DFT results

compound	symmetry	theory	result
Rh$_5$MgY$_2$Ge$_2$	P4/mbm, No. 127	r2SCAN	EFG tensor eigenvalue V$_{zz}$ for Y 4.84 ×10²¹ V/m²; EFG asymmetry (Y) 0.95; EFG tensor eigenvalue V$_{zz}$ for Mg -0.05 ×10²¹ V/m²; EFG asymmetry (Mg) 0.00; size of the Mg NMR quadrupolar coupling C$_Q$ 0.231 MHz; maximum magnesium nuclear quadrupole resonance (NQR) frequency 0.069 MHz
YSb$_2$	Pnma, No. 62	r2SCAN+rVV10	EFG tensor eigenvalue V$_{zz}$ for Y 1.26 ×10²¹ V/m²; EFG asymmetry (Y) 0.17
Ta$_4$ScC$_4$	I4/m, No. 87	r2SCAN	EFG tensor eigenvalue V$_{zz}$ for Sc 6.71 ×10²¹ V/m²; EFG asymmetry (Sc) 0.00; size of the Sc NMR quadrupolar coupling C$_Q$ 35.7 MHz; maximum scandium nuclear quadrupole resonance (NQR) frequency 7.64 MHz; EFG tensor eigenvalue V$_{zz}$ for Ta 15.5 ×10²¹ V/m²; EFG asymmetry (Ta) 0.13
Ta10Al6B	P-31m	r2SCAN	EFG tensor eigenvalue V$_{zz}$ for Al -2.14 ×10²¹ V/m²; EFG asymmetry (Al) 0.87; size of the Al NMR quadrupolar coupling C$_Q$ 7.57 MHz; maximum aluminum nuclear quadrupole resonance (NQR) frequency 2.05 MHz; EFG tensor eigenvalue V$_{zz}$ for B -0.24 ×10²¹ V/m²; EFG asymmetry (B) 0.00
InLiRb$_2$As$_2$	Ibam, No. 72	r2SCAN+rVV10	EFG tensor eigenvalue V$_{zz}$ for As -13.6 ×10²¹ V/m²; EFG asymmetry (As) 0.19; size of the As NMR quadrupolar coupling C$_Q$ 102 MHz; maximum arsenic nuclear quadrupole resonance (NQR) frequency 51.4 MHz
Al$_3$PtCa	Pnma, No. 62	r2SCAN	EFG tensor eigenvalue V$_{zz}$ for Ca 2.16 ×10²¹ V/m²; EFG asymmetry (Ca) 0.46; size of the Ca NMR quadrupolar coupling C$_Q$ 2.13 MHz; maximum calcium nuclear quadrupole resonance (NQR) frequency 0.446 MHz
UCrS$_4$	P2/m, No. 10	r2SCAN+rVV10	EFG tensor eigenvalue V$_{zz}$ for Cr -2.11 ×10²¹ V/m²; EFG asymmetry (Cr) 0.60; size of the Cr NMR quadrupolar coupling C$_Q$ 7.66 MHz; maximum chromium nuclear quadrupole resonance (NQR) frequency 4.06 MHz
ordered MgSe$_{0.5}$S$_{0.5}$	I$\bar{4}$2d, No. 122	r2SCAN	EFG tensor eigenvalue V$_{zz}$ for S 0.49 ×10²¹ V/m²; EFG asymmetry (S) 0.00; size of the S NMR quadrupolar coupling C$_Q$ 0.819 MHz; maximum sulfur nuclear quadrupole resonance (NQR) frequency 0.409 MHz
CaH$_6$S$_4$O$_{16}$	P$\bar{1}$, No. 2	r2SCAN+rVV10	EFG tensor eigenvalue V$_{zz}$ for Ca 1.81 ×10²¹ V/m²; EFG asymmetry (Ca) 0.03; size of the Ca NMR quadrupolar coupling C$_Q$ 1.79 MHz; maximum calcium nuclear quadrupole resonance (NQR) frequency 0.382 MHz
Al$_2$CuPt$_4$Y	R$\bar{3}$m, No. 166	r2SCAN	EFG tensor eigenvalue V$_{zz}$ for Al 2.34 ×10²¹ V/m²; EFG asymmetry (Al) 0.00; size of the Al NMR quadrupolar coupling C$_Q$ 8.29 MHz; maximum aluminum nuclear quadrupole resonance (NQR) frequency 2.49 MHz
Bi$_3$Hf$_4$S	Pmmn, No. 59	r2SCAN+rVV10	EFG tensor eigenvalue V$_{zz}$ for S -1.46 ×10²¹ V/m²; EFG asymmetry (S) 0.64; size of the S NMR quadrupolar coupling C$_Q$ 2.46 MHz; maximum sulfur nuclear quadrupole resonance (NQR) frequency 1.31 MHz
CoScSi$_3$	I4mm, No. 107	r2SCAN	EFG tensor eigenvalue V$_{zz}$ for Sc 1.33 ×10²¹ V/m²; EFG asymmetry (Sc) 0.00; size of the Sc NMR quadrupolar coupling C$_Q$ 7.07 MHz; maximum scandium nuclear quadrupole resonance (NQR) frequency 1.52 MHz; EFG tensor eigenvalue V$_{zz}$ for Co -0.78 ×10²¹ V/m²; EFG asymmetry (Co) 0.00
WCs$_2$Cl$_4$F$_2$	C2/m, No. 12	r2SCAN+U+rVV10	EFG tensor eigenvalue V$_{zz}$ for Cs 4.54 ×10²¹ V/m²; EFG asymmetry (Cs) 0.78; size of the Cs NMR quadrupolar coupling C$_Q$ 0.376 MHz; maximum cesium nuclear quadrupole resonance (NQR) frequency 0.075 MHz; EFG tensor eigenvalue V$_{zz}$ for W 33.6 ×10²¹ V/m²; EFG asymmetry (W) 0.23
Pd$_3$Hf$_2$Mg	P$\bar{3}$m1, No. 164	r2SCAN	EFG tensor eigenvalue V$_{zz}$ for Mg 0.26 ×10²¹ V/m²; EFG asymmetry (Mg) 0.00; size of the Mg NMR quadrupolar coupling C$_Q$ 1.23 MHz; maximum magnesium nuclear quadrupole resonance (NQR) frequency 0.369 MHz
PdCoAgO$_4$	Imma, No. 74	r2SCAN+U	EFG tensor eigenvalue V$_{zz}$ for Ag -5.47 ×10²¹ V/m²; EFG asymmetry (Ag) 0.77; EFG tensor eigenvalue V$_{zz}$ for Co 2.11 ×10²¹ V/m²; EFG asymmetry (Co) 0.27; size of the Co NMR quadrupolar coupling C$_Q$ 21.4 MHz; maximum cobalt nuclear quadrupole resonance (NQR) frequency 4.55 MHz
SnNb4Se8	C2/m	r2SCAN+rVV10	EFG tensor eigenvalue V$_{zz}$ for Sn 1.72 ×10²¹ V/m²; EFG asymmetry (Sn) 0.45